- Nb3Ge on AlSb(110): DFT-r2SCAN interfacial energy per unit area (γ_int) 0.83 J/m2
- Pd2Si on BP(001): DFT-r2SCAN interfacial energy per unit area (γ_int) 1.06 J/m2
- α-FeSi2/InAlAs2(001) stack: DFT-r2SCAN interfacial energy per unit area (γ_int) 2.08 J/m2
- LuSi/Si(001) stack, with interfacial Ge: DFT-r2SCAN interfacial energy per unit area (γ_int) 1.10 J/m2
- RhIn on CdS(10-10): DFT-r2SCAN interfacial energy per unit area (γ_int) 0.74 J/m2
- WRh3/GaP(001) stack: DFT-r2SCAN interfacial energy per unit area (γ_int) 0.56 J/m2
- LaCu2 on BeTe(001): DFT-r2SCAN interfacial energy per unit area (γ_int) -1.43 J/m2
- Ti3SiC2/Ge(111) stack: DFT-r2SCAN interfacial energy per unit area (γ_int) -0.90 J/m2